K2MnP2O7 (P21/c)
functional: r2SCAN+U
B/G ratio: 1.90
compressional wave velocity: 5.75 km/s
transverse speed of sound: 3.20 km/s
average sound velocity: 3.56 km/s
Debye temperature: 445 K
κ_ph,min: 1.2 W/(m·K)

monoclinic La2Si2O7(001) grown on rhombohedral CaSnF6(01-12)
functional: r2SCAN+rVV10 with HSE06 band edges
valence band step from CaSnF6 to La2Si2O7: 3.58 eV
conduction band step from CaSnF6 to La2Si2O7: 2.56 eV

hexagonal Laves phase TaFe2
functional: MS2
magnetization M: 0.90 Bohr magnetons per atom

α-lithium oxide, +1% uniaxial strain along [001]
functional: rigid-ion Morse (force field)
strain-induced change in total energy: 0.282 meV atom⁻¹
uniaxial stress (+ tensile, − compressive): 1.110 GPa

BaPd(IO3)4 (P1)
functional: r²SCAN
modulus of elasticity in shear: 17.7 GPa
Young modulus: 42.0 GPa
Poisson ratio (ν): 0.19
calculated density: 5.15 g cm⁻³
bulk modulus: 20.9 GPa
A^U: 1.0

MgAg8Ga6 (R-3)
functional: r²SCAN
interband imaginary permittivity ε″ at 0.5 eV: 152
interband imaginary permittivity ε″ at 0.75 eV: 90
interband imaginary permittivity ε″ at 1 eV: 66
interband imaginary permittivity ε″ at 1.25 eV: 44
interband imaginary permittivity ε″ at 1.5 eV: 32
interband imaginary permittivity ε″ at 2 eV: 18

HfTa4C5 (I4/m), B substituting for C (next to 2 Hf and 4 Ta), 1 in 15
functional: GGA-PBEsol
energy of substitution: 0.36 eV

Zr5NbN6 (C2/m)
functional: r²SCAN
interband imaginary permittivity ε″ at 0.5 eV: 137
interband imaginary permittivity ε″ at 0.75 eV: 123
interband imaginary permittivity ε″ at 1 eV: 39
interband imaginary permittivity ε″ at 1.25 eV: 17
interband imaginary permittivity ε″ at 1.5 eV: 9.1
interband imaginary permittivity ε″ at 2 eV: 3.8